Calculated properties

Q: What does r2SCAN give for a neutral Cu vacancy (site 3 of 4) in Au3Cu8 [No. 12] (Au-rich case, periodic cell with 33 atoms)?
A: The formation energy E_f is 0.73 eV.

Task: estimate the SevenNet-0 (machine-learned potential) result for a neutral Zn vacancy (9-fold site) in BaMg6Zn4 [P-6m2] (33-atom cell, from the pure elements).
Answer: formation energy E_f 0.72 eV

Q: What does mBEEF give for a neutral O interstitial in SnGe2Te3 [No. 156] (24-atom simulation cell, with respect to the elemental phases) (remark: doubtful: it includes the strain energy of another functional's geometry)?
A: The formation energy E_f is -0.75 eV.

Task: estimate the PBEsol result for a neutral O interstitial in Pd5Sn7 [No. 107] (Sn-rich case, periodic cell with 36 atoms).
Answer: formation energy E_f -1.31 eV